DFT results

- orthorhombic calcium zirconium selenide (CaZrSe3) [Pnma]: r2SCAN+rVV10 shortest Zr–Se bond length 2.61 Å, shortest Ca–Se bond length 2.95 Å
- hexagonal vanadium disulfide (VS2) [P63/mmc]: r2SCAN+rVV10 shortest V–S bond length 2.35 Å
- hexagonal manganese disulfide (MnS2) [P63mc]: r2SCAN+rVV10 shortest Mn–S bond length 2.33 Å
- orthorhombic SrAlBi [Pnma]: r2SCAN+rVV10 distance between nearest aluminum atoms 2.72 Å, shortest Al–Bi bond length 2.86 Å, shortest Sr–Bi bond length 3.31 Å
- hexagonal HfNiAs [P-6m2]: r²SCAN shortest Ni–As bond length 2.24 Å, shortest Hf–Ni bond length 2.87 Å
- orthorhombic Ba2VO4 [Pnma]: r2SCAN+U shortest V–O bond length 1.78 Å, shortest Ba–O bond length 2.58 Å
- monoclinic Cu2Zn6Al [C2/m]: r²SCAN shortest Cu–Al bond length 2.49 Å, shortest Cu–Zn bond length 2.56 Å, distance between nearest zinc atoms 2.56 Å
- orthorhombic WCuAl2 [Cmmm]: r²SCAN shortest Cu–Al bond length 2.71 Å, shortest W–Al bond length 2.71 Å